First-principles data

[optB86b-vdW] BaSr₂AlO (P4/mmm): unit cell volume = 143.1 Å³, number of formula units Z = 1